[r2SCAN+U] BaO21V8 [P-1]: B_0 = 69 GPa
[r²SCAN] Fe3TiV2 [P4/mmm]: interband imaginary permittivity ε″ at 0.5 eV = 57, interband imaginary permittivity ε″ at 0.75 eV = 33, interband imaginary permittivity ε″ at 1 eV = 28, interband imaginary permittivity ε″ at 1.25 eV = 26, interband imaginary permittivity ε″ at 1.5 eV = 24, interband imaginary permittivity ε″ at 2 eV = 18
[r²SCAN] CdSn2S3 [I4/mmm]: calculated density = 5.214 g/cm3, average nearest-neighbour interatomic distance = 2.655 Å, lattice parameter a = 4.073 Å, lattice parameter c = 17.12 Å, average nearest-neighbor distance at the 6-coordinate S site = 2.872 Å
[r²SCAN] N4Ti3Y [P63/mmc], in the YHf3N4 lattice: average nearest-neighbour interatomic distance = 2.265 Å, average nearest-neighbor distance at the 6-coordinate Ti site = 2.247 Å
[HSE] F5MgSb [P21/c]: calculated VBM–CBM gap = 5.60 eV
[r2SCAN+rVV10] CCeI [C2/m]: mean atomic volume = 26.6 Å³ per atom
[r²SCAN] CuCo4GaS8 [F-43m]: elastic constant C11 = 192 GPa, elastic constant C12 = 83.3 GPa, elastic constant C44 = 74.3 GPa
[PBE0] corundum (aluminum oxide), nearest-neighbor C(Al)–Si(Al) pair (remark: the host may rearrange around C_Al(-2)): binding energy E_b for C(Al)^2- + Si(Al)^+ → (C(Al)–Si(Al))^- (> 0 is attractive) = 1.69 eV
[r²SCAN] IrMn3Zr4 [P2/m]: 4d-projected local density of states at the Fermi level per eV per zirconium atom = 0.77, 3d-projected local density of states at the Fermi level per eV per manganese atom = 0.47, 5d-projected local density of states at the Fermi level per eV per iridium atom = 0.37
[r²SCAN] Nb2WCr [P4/mmm]: size of the spin moment per chromium atom with spin-orbit interaction included = 1.42 μ_B
[r2SCAN+rVV10 with HSE06 band edges] Cd3Cl8Hg [R-3m], S(Cl), Wyckoff position 18h (0.16, 0.84, 0.58): (+/3+) charge transition level above the VBM = 0.66 eV, (+/3+) charge transition level below the CBM = 3.12 eV, (0/+) charge transition level above the VBM = 1.21 eV, (0/+) charge transition level below the CBM = 2.57 eV, (−/0) charge transition level above the VBM = 1.57 eV, (−/0) charge transition level below the CBM = 2.21 eV
[r²SCAN] CrNi14Pt [P4/mmm]: site-projected magnetic moment of Cr = 2.89 μ_B, site-projected magnetic moment of Pt = 0.40 μ_B
[PBE0] cubic scandia [Ia-3], nearest-neighbor Si(Sc)–Si(Sc) pair (remark: the host may rearrange around Si_Sc–Si_Sc(+4)): (3+/4+) charge transition level above the VBM = 0.81 eV
[r²SCAN] (01-11) Ac2O2S surface [P-3m1]: surface energy γ = 0.61 J/m²
[HSE06+D3] InScTe3 [Cmc21], uniaxially strained by -4.5% along [100], zero transverse strain: calculated VBM–CBM gap = 0.92 eV
[r2SCAN+rVV10] P63mc Ru7B3(0001) on top of R-3m Bi2Se3(0001) (remark: this method failed a lab check: work of separation): ideal work of separation (W_sep) = 2.20 J/m²
[r2SCAN+rVV10 shifted to the HSE06 gap] C18H24CuN2O12 [P-1]: principal refractive index at 589 nm (48° from b) = 1.51, 589 nm refractive index for polarization 16° off the c-axis = 1.76, n(589 nm) at 40° from the a axis = 2.02
[r2SCAN+rVV10 with HSE06 band edges] Cd4MgS5 [I-4], V(S), on the 2c site with fractional coordinates (0, 0.5, 0.25): zero-phonon transition energy for hole capture by the q = +1 defect = 1.71 eV, mean phonon energy ħω for hole capture at q = +1 = 13 meV, classical hole capture barrier (q = +1) = 0.09 eV
[r2SCAN+rVV10] C8H4CuN4NiS4 [P42/mmc]: 3d-projected local density of states at the Fermi level per eV per copper atom = 0.73, 3d-projected local density of states at the Fermi level per eV per nickel atom = 0.34, 2p-projected local density of states at the Fermi level per eV per carbon atom = 0.019, 2p-projected local density of states at the Fermi level per eV per nitrogen atom = 0.11, 1s-projected local density of states at the Fermi level per eV per hydrogen atom = 0.003, 3p-projected local density of states at the Fermi level per eV per sulfur atom = 0.083
[r²SCAN] Au2Ba8RhZn [P2/m]: ΔE_f = -0.36 eV per atom
[r2SCAN+SOC] Nb2RhS6 [C2/m]: DOS within ~0.2 eV of E_F = 0.242 states/eV per atom
[r²SCAN] Mg2PdSn [P63/mmc]: electric field gradient V_zz at Mg = -0.46 ×10²¹ V/m², Mg-site field-gradient asymmetry parameter = 0.00, magnitude of C_Q(Mg) = 2.20 MHz, frequency of the uppermost Mg NQR line = 0.659 MHz, electric field gradient V_zz at Pd = 3.26 ×10²¹ V/m², Pd-site field-gradient asymmetry parameter = 0.00
[SCAN] Al3B2P5 [I-4m2], in the Al3B2As5 lattice: CBM effective mass = 0.38 m₀
[r²SCAN] Mo2O5 (molybdenum pentoxide) [I-4]: mean atomic volume = 13.1 Å³ per atom